Compound & Theory & Remark & Result \\
\hline
LiPd (10$\bar{1}$0) [P$\bar{6}$m2]/CsGeI$_{3}$ (11$\bar{2}$0) [R3m] interface & r²SCAN+rVV10 & this method failed a lab check: work of separation & ideal work of separation (W$_{sep}$) 1.27 J/m² \\
NaMgF$_{3}$ (010) [Pnma]/GaAs (110) [F$\bar{4}$3m] interface & r²SCAN+rVV10 & - & ideal work of separation (W$_{sep}$) 0.335 J/m²; shortest nearest-neighbour distance across the interface 1.90 Å; interfacial dipole -1.10 eV \\
Ga$_{2}$AsP (001) [P$\bar{4}$m2] [zincblende (100)]/BaO (100) [Fm$\bar{3}$m] interface & r²SCAN+rVV10 & - & ideal work of separation (W$_{sep}$) 1.22 J/m²; shortest nearest-neighbour distance across the interface 1.91 Å; interfacial dipole 3.06 eV \\
BaTiO$_{3}$ (100) [P4mm]/SrO$_{2}$ (001) [I4/mmm] interface & r²SCAN+rVV10 & - & ideal work of separation (W$_{sep}$) 0.693 J/m² \\
Pt$_{2}$Si (101) [I4/mmm]/ZrSiSe (001) [P4/nmm] interface & r²SCAN+rVV10 & - & ideal work of separation (W$_{sep}$) 0.88 J/m²; shortest nearest-neighbour distance across the interface 2.50 Å; Φ(Pt$_{2}$Si) − Φ(ZrSiSe) 0.29 eV \\
TeO$_{2}$ (100) [P4$_{1}$2$_{1}$2]/ScTaO$_{4}$ (010) [P2/c] interface & r²SCAN+rVV10 & - & ideal work of separation (W$_{sep}$) 0.56 J/m²; shortest nearest-neighbour distance across the interface 2.13 Å; interfacial dipole -0.43 eV \\
SrP (10$\bar{1}$0) [P$\bar{6}$2m]/CdS (110) [F$\bar{4}$3m] interface & r²SCAN+rVV10 & - & ideal work of separation (W$_{sep}$) 1.03 J/m²; shortest nearest-neighbour distance across the interface 2.53 Å; interfacial dipole -1.42 eV \\
Al (111) [Fm$\bar{3}$m]/Zn$_{2}$PN$_{3}$ (100) [Cmc2$_{1}$] interface & r²SCAN+rVV10 & this method failed a lab check: work of separation & ideal work of separation (W$_{sep}$) 1.60 J/m² \\
BeTe (110) [F$\bar{4}$3m]/AgAlS$_{2}$ (101) [I$\bar{4}$2d] interface & r²SCAN+rVV10 & - & ideal work of separation (W$_{sep}$) 0.390 J/m²; shortest nearest-neighbour distance across the interface 2.08 Å; interfacial dipole -0.394 eV \\
W (110)/Li$_{3}$PO$_{4}$ (010) stack & r²SCAN+rVV10 & this method failed a lab check: a work of adhesion's change between two substrates & separation work 0.70 J/m²; effective work of adhesion min(W$_{sep}$, 2γ_metal) 0.70 J/m²; equilibrium wetting angle θ$_{eq}$ 145 degrees \\
Im-3m Mo(100) on Pm-3m Na3OCl(100) & r²SCAN+rVV10 & this method failed a lab check: work of separation & ideal work of separation (W$_{sep}$) 2.04 J/m² \\
AlAs (110) [F$\bar{4}$3m]/CdCN$_{2}$ (11$\bar{2}$0) [R$\bar{3}$m] interface & r²SCAN+rVV10 & - & ideal work of separation (W$_{sep}$) 1.37 J/m²; shortest nearest-neighbour distance across the interface 1.91 Å; interfacial dipole 1.46 eV \\
Ba(110) on BaSO4(001) (baryte structure) & r²SCAN+rVV10 & this method failed its lab check & separation work 0.46 J/m²; effective work of adhesion min(W$_{sep}$, 2γ_metal) 0.46 J/m²; equilibrium wetting angle θ$_{eq}$ 81 degrees \\
PdCoO$_{2}$ (01$\bar{1}$2) [R$\bar{3}$m]/ScSi (010) [Cmcm] interface & r²SCAN+rVV10 & - & ideal work of separation (W$_{sep}$) 2.37 J/m²; shortest nearest-neighbour distance across the interface 1.93 Å; Φ(PdCoO$_{2}$) − Φ(ScSi) 2.42 eV \\
P-3m1 CaMg2N2(0001) on I-42d AgInTe2(110) & r²SCAN+rVV10 & - & ideal work of separation (W$_{sep}$) 0.54 J/m²; shortest nearest-neighbour distance across the interface 2.13 Å; interfacial dipole -1.68 eV \\
bilayer SrHI & r²SCAN+rVV10 & - & work of adhesion (W$_{ad}$) 0.250 J/m²; interlayer shear stiffness 24.5 GPa/nm; interlayer gap between outermost atomic planes 2.90 Å \\
MoB (001) [I4$_{1}$/amd]/AlGaN$_{2}$ (010) [Pmc2$_{1}$] [wurtzite (10-10)] interface & r²SCAN+rVV10 & this method failed a lab check: work of separation & ideal work of separation (W$_{sep}$) 2.09 J/m² \\
CuZn(110) on ZrSi(210) (FeB structure) & r²SCAN+rVV10 & - & separation work 2.59 J/m²; effective work of adhesion min(W$_{sep}$, 2γ_metal) 2.59 J/m²; equilibrium wetting angle θ$_{eq}$ 53 degrees; equilibrium interfacial distance d$_{0}$ 1.81 Å \\
C (100) [Fd$\bar{3}$m]/BiVO$_{4}$ (010) [C2/c] interface & r²SCAN+rVV10 & - & ideal work of separation (W$_{sep}$) 2.36 J/m²; shortest nearest-neighbour distance across the interface 1.39 Å; interfacial dipole 0.608 eV \\
Bi$_{2}$O$_{2}$Te (103) [I4/mmm]/Li$_{3}$As (10$\bar{1}$0) [P6$_{3}$/mmc] interface & r²SCAN+rVV10 & - & ideal work of separation (W$_{sep}$) 0.86 J/m²; shortest nearest-neighbour distance across the interface 1.82 Å \\
YSi$_{2}$ (10$\bar{1}$1) [P6/mmm]/InGaSb$_{2}$ (100) [P$\bar{4}$m2] [zincblende (110)] interface & r²SCAN+rVV10 & this method failed a lab check: work of separation & ideal work of separation (W$_{sep}$) 0.84 J/m² \\
TaN (100) [Fm$\bar{3}$m]/Tl$_{2}$BeF$_{4}$ (001) [Pnma] interface & r²SCAN+rVV10 & this method failed a lab check: work of separation & ideal work of separation (W$_{sep}$) 0.81 J/m² \\
Pmmn Ag3Sn(100) on Pbcn CaNb2O6(100) & r²SCAN+rVV10 & this method failed a lab check: work of separation & ideal work of separation (W$_{sep}$) 0.59 J/m² \\
InI (010) [Cmcm]/WSe$_{2}$ (0001) [P6$_{3}$/mmc] interface & r²SCAN+rVV10 & - & ideal work of separation (W$_{sep}$) 0.314 J/m²; shortest nearest-neighbour distance across the interface 3.45 Å; interfacial dipole -0.117 eV \\